## intermetallic LaRu2Zn3 in P6/mmm
r2SCAN results
Zn 3d electron count per atom (filled states): 9.9
normalized first moment of the occupied Zn 3d projected density of states about EF: -7.30 eV

## lithium uranium plutonium sulfide Li3U2PuS6 in C2/m
r2SCAN results
density of states at the Fermi level with spin-orbit coupling: 0.18 per eV per atom

## Ti2NiIr2AuAl2 in P-4m2
r2SCAN results
average Bader volume of Ti: 9.2 Å3
average Bader volume of Ni: 14.2 Å3
average Bader volume of Ir: 24.5 Å3
average Bader volume of Au: 20.6 Å3
average Bader volume of Al: 6.3 Å3

## a-Si0.6Al0.4O0.808N0.661
r2SCAN results
remark: a learned potential made the glass
static dielectric constant ε0: 8.011